Simulation summary

dwornikite (NiSO₄·H₂O) / r²SCANh / E_f: -1.4 eV per atom
CaLaPd₅Ga₂ (space group P4/mmm) / r2SCAN meta-GGA / E_f: -0.8 eV per atom
Sc6Ru3Au2 (space group Immm) / DFT-LDA / E_f: -0.6 eV per atom
Cu₂HgSiSSe₃ (space group Cm) / r2SCAN meta-GGA / E_f: -0.4 eV per atom
Ca₂Rh₂Zn (space group Immm) / DFT (PBEsol) / E_f: -0.4 eV per atom
W₂CSi (space group Imm2) / DFT (PBEsol) / E_f: 0.2 eV per atom
Pd5Zn2P (space group Pbam) / r2SCAN meta-GGA / E_f: -0.5 eV per atom
Zr₃C (space group R3̄m) / r2SCAN meta-GGA / E_f: -0.5 eV per atom
Ca3YHf2As6 (space group C2/m) / HSE06 hybrid DFT (remark: doubtful: it includes the strain energy of another functional's geometry) / E_f: -1.3 eV per atom
GaZrSbO₆ (space group P4₂nm) / r2SCAN meta-GGA / E_f: -2.4 eV per atom
Al3GaP4S12Se4 (space group P1) / r2SCAN meta-GGA / E_f: -0.6 eV per atom
Mg₀.₆₂₅Cu₀.₃₇₅WO₄ (space group P2/c), substitutionally disordered alloy / r2SCAN meta-GGA / E_f: -2.3 eV per atom
La₂MnIn₈ (space group P4/mmm) / r2SCAN meta-GGA / E_f: -0.5 eV per atom
Al₃BN₄ (space group Pc) / r2SCAN meta-GGA / E_f: -1.3 eV per atom
Ca₅Ga₁₂(OH)₈S₁₂Cl₂ (space group P3̄m1) / HSE06+D3 / E_f: -1.4 eV per atom
monoclinic LaVO₄ / rVV10 / E_f: -3.2 eV per atom
Mn₃Fe₉Co₂Ni (space group Cm) / HSE06 hybrid DFT (remark: doubtful: it includes the strain energy of another functional's geometry) / E_f: 0.5 eV per atom
ordered Mg₀.₅Hg₀.₅S (space group Pmc2₁) / r2SCAN meta-GGA / E_f: -0.9 eV per atom
Co₂Ni₂PdAs (space group Cmcm) / r2SCAN meta-GGA / E_f: -0.1 eV per atom
K3F2Br (space group Immm) / r²SCAN+SOC (remark: doubtful: it includes the strain energy of another functional's geometry) / E_f: -2.6 eV per atom
Ba₄BiAsO₈ (space group Cmmm) / SevenNet-0+D3(BJ) (machine-learned potential) / E_f: -2.3 eV per atom
ordered Cs₀.₅K₀.₅Br (space group Fm3̄m) / DFT (PBEsol) / E_f: -1.8 eV per atom
Li₃Ca₂Ni₃N₃ (space group P6̄2m) / r2SCAN meta-GGA / E_f: -0.5 eV per atom
Ge₂SiAs₃ (space group C2/m) / r²SCAN+rVV10 / E_f: -0.1 eV per atom